DFT results

formula & space group & method & result \\
\hline
orthorhombic CdZn₃Te₂S₂ & Amm2, #38 & r2SCAN meta-GGA & conventional cell volume 404.8 Å³; number of atoms in the cell 16 \\
monoclinic VWO₂Cl₄ & C2/c, #15 & r²SCAN+U & conventional cell volume 735.0 Å³; number of atoms in the cell 32 \\
tetragonal V₅Ga₂Ge & I4/mcm, #140 & r2SCAN meta-GGA & conventional cell volume 451.8 Å³; number of atoms in the cell 32 \\
trigonal TaMo₃CN₃ & P3m1, #156 & SevenNet-0 (machine-learned potential) & conventional cell volume (Z = 1) 99.48 Å³ \\
PdInF6 & P-1 & SevenNet-0 (machine-learned potential) & conventional cell volume 115.7 Å³; number of atoms in the cell 8; volume per atom 14.47 Å³ \\
orthorhombic CH₄N₂Te & Pnma, #62 & rVV10 & conventional cell volume (Z = 4) 438.5 Å³ \\
rhombohedral Li₂BiCuI₆ & R3, #146 & r²SCAN+D4 & conventional cell volume (hexagonal axes) 1046 Å³; number of atoms in the cell 30 \\
rhombohedral sodium lanthanum titanate & R3, #146 & DFT (PBEsol) & conventional cell volume (hexagonal axes, Z = 3) 342.8 Å³; volume per atom 11.43 Å³ \\
cubic RbKNaBiTe₃ & P2₁3, #198 & r²SCAN+rVV10 & conventional cell volume 1054 Å³; number of atoms in the cell 28 \\
AlB2-type magnesium diboride & P6/mmm, #191 & r2SCAN meta-GGA & conventional cell volume 28.64 Å³; number of atoms in the cell 3 \\
trigonal Ta₃TiV₂C₆ & P3m1, #156 & HSE06 hybrid DFT & conventional cell volume 121.1 Å³; number of formula units Z 1 \\
tetragonal BaMgZrSe₄ & P4/nbm, #125 & r2SCAN meta-GGA & conventional cell volume 456.5 Å³; number of formula units Z 2 \\
tetragonal ZrNb₂N & P4/nmm, #129 & HSE06 hybrid DFT & conventional cell volume (Z = 2) 121.7 Å³ \\
ZrTiO4 & Pc & SevenNet-0 (machine-learned potential) & conventional cell volume (12 atoms) 136.0 Å³ \\
Cs2Ag2SnS4 & P2/c & r2SCAN meta-GGA & conventional cell volume 516.1 Å³; number of atoms in the cell 18 \\
L12 Pd₃Au & Pm-3m, #221 & DFT (PBE) & conventional cell volume 63.76 Å³; number of formula units Z 1; volume per atom 15.94 Å³ \\